First-principles data

[r²SCAN+rVV10] cesium strontium neptunium selenide (Cs3Sr2NpSe6) (space group #12): E_hull = 37 meV/atom, cohesive energy per atom = 4.05 eV per atom, density = 5.12 g/cm³, DFT+SOC formation energy = -1.774 eV per atom
[DFT-HSE06] monoclinic LaVO4, O vacancy defect, crystallographic site 4e, x/a = 0.39, y/b = 0.22, z/c = 0.12 (remark: further charges may be stable): E(+1/+2) - E_VBM = 3.11 eV, E_CBM - E(+1/+2) = 2.04 eV
[DFT-r2SCAN] Rh-Pd-Pt compound Rh2PdPt (space group #99): atomic volume = 14.4 Å3/atom
[r²SCAN+U] thallium iron fluoride (TlFe3F9) (space group #38): atomic volume = 14.9 Å3/atom
[DFT-r2SCAN] Ti-Al compound TiAl (space group #62): d ln M/d ln V = 7.70, bulk modulus = 115 GPa; vs measured: TiAl (γ, P4/mmm): bulk modulus 111 GPa
[r²SCAN+rVV10] (NH4)2C4N12 (space group C2/m): conduction-band density-of-states effective mass = 20 m_0, effective density of states at the conduction band edge at 300 K = 2.3e+21 per cm³, CB1–CB2 separation = 0.56 eV, valence-band hole effective mass = 28 m_0, density of states effective mass of holes = 15 m_0, effective density of states in the valence band at 300 K = 1.5e+21 per cm³
[r²SCAN+rVV10] RbInPo2 (space group #140): conduction-band effective mass = 0.26 m_0
[r²SCAN+rVV10+SOC] ordered ZnSe0.75Te0.25 (space group #25), neutral H at an interstitial site, 32-atom simulation cell, with respect to the elemental phases: ΔEf = 2.41 eV
[vdW-DF2] molybdenum bromide (MoBr3) (space group #59): Mo spin moment = 1.76 μB
[DFT-r2SCAN] La2O2(O2) (space group #12): E_hull = 37 meV/atom, cohesive energy per atom = 6.31 eV per atom, density = 6.23 g/cm³
[DFT-HSE06] Li3SnSiO4(BO3) (space group #11): calculated VBM–CBM gap = 5.61 eV
[DFT-PBEsol] NaFeAlH6 (space group P312), +1.5% biaxial strain in the (0001) plane, other dimensions held: total energy per atom referenced to zero strain = 1.912 meV/atom, average of the two in-plane principal stresses (tension taken as positive) = 2.759 GPa
[SevenNet-l3i5 (machine-learned potential)] rubidium cadmium indium chloride (RbCdInCl6) (space group #149): GH = 4.32 GPa, Hill Young's modulus EH = 11.78 GPa, elastic stiffness constant C11 = 32.37 GPa, elastic stiffness constant C12 = 18.06 GPa, elastic stiffness constant C13 = 9.78 GPa, elastic stiffness constant C33 = 12.21 GPa
[DFT-HSE06] barium titanium oxide (Ba2TiO4) (space group #139): high-frequency dielectric constant = 4.40, refractive index n = 2.10, n_max − n_min = 0.034, below-gap reflectance = 0.126, electronic polarizability volume = 13.6 Å³ per formula unit; vs measured: Ba2TiO4 (P21/c): refractive index 1.954 (at 589 nm, greatest principal value)
[r²SCAN+rVV10] NaLaNiWO6 (space group #11): calculated max. energy gap near EF = 2.474 eV, calculated E_LUMO − E_HOMO = 2.474 eV
[DFT-r2SCAN] WFe4Pt (space group F-43m): local magnetic moment on W = -1.02 μB, local magnetic moment on Fe = 2.54 μB, local magnetic moment on Pt = 0.13 μB
[r²SCAN+rVV10] MgSb2S4 (space group #12): average second-order on-site IFC of Mg atoms = 84 N/m, average second-order on-site IFC of Sb atoms = 132 N/m, average second-order on-site IFC of S atoms = 107 N/m
[rev-vdW-DF2] barium tin sulfide (BaSnS3) (space group #12): conduction-band effective mass = 0.78 m_0
[DFT-HSE06] InAlSbAs (space group P3m1), (11-20) surface, 17.3 Å film: average nearest-neighbor distance = 2.549 angstrom, slab thickness between the outermost nuclei = 15.74 angstrom, shortest nearest-neighbor distance = 2.404 angstrom
[DFT-r2SCAN] Ba3Sb2O7 (space group #139): bulk elastic modulus = 113 GPa
[DFT-r2SCAN] KLiWO4·H2O (space group #61): formation enthalpy = -2.00 eV per atom
[DFT-r2SCAN] Ba-Mg-Ag-Al compound Ba2MgAg3Al4 (space group #115): average Ba Bader charge = 1.21 e, average Mg Bader charge = 1.34 e, average Ag Bader charge = -1.45 e, average Al Bader charge = 0.15 e
[r²SCAN+U] BaMn2(PO4)2 (space group #142): E_hull = 0.0 meV/atom, density = 4.56 g/cm³
[PET-MAD-S 1.6 (machine-learned potential)] sodium mercury telluride (NaHgTe) (space group #12) (remark: doubtful: it relaxed to a cell whose proportions differ from the given one's by over 8%): formation enthalpy = -0.61 eV per atom